First-principles data

formula & symmetry & case & functional & remark & result \\
\hline
HfZrO4 & Pc, No. 7 & Al–La complex (AlZr–LaZr), an ordered alloy & r²SCAN & - & metastable (-1/-2) charge transition level above the VBM 0.65 eV \\
m-ZrO2 & - & Cl–N complex (ClO–NO) & PBE0 & - & metastable (+4/+3) charge transition level above the VBM 1.65 eV \\
monoclinic InGaZnO4 & P2/m, No. 10 & Li–N complex (LiZn–NO), an ordered alloy & HSE & - & metastable (0/-1) charge transition level above the VBM 0.98 eV; metastable (0/-1) charge transition level below the CBM 2.01 eV \\
monoclinic HfO2 & P21/c, No. 14 & S–vacancy complex (SO–VHf) & HSE & S_O–v_Hf(0) can rearrange into a lower defect; S_O–v_Hf can rearrange into a lower defect & metastable (0/-1) charge transition level above the VBM 3.70 eV; metastable (0/-1) charge transition level below the CBM 1.99 eV \\
β-Ga2O3 & C2/m & F on O's site next to interstitial O & HSE & the host may rearrange around F_O–O_i(+1); F_O–O_i(0) has rearranged away from the named sites & metastable (+1/0) charge transition level above the VBM 2.49 eV; metastable (+1/0) charge transition level below the CBM 1.70 eV \\
alpha-Al2O3 & R-3c & C on Al's site next to Ti on Al's site & HSE & C_Al–Ti_Al(0) has rearranged away from the named sites & metastable (+1/0) charge transition level above the VBM 3.68 eV; metastable (+1/0) charge transition level below the CBM 4.43 eV \\